We ran PBEsol+DMFT on RuAg$_3$Co$_2$ (P3m1, trigonal) (constrained to the RuNi$_3$Co$_2$ lattice) and found that its electronic specific-heat coefficient γ is 30.738 mJ/(mol K²).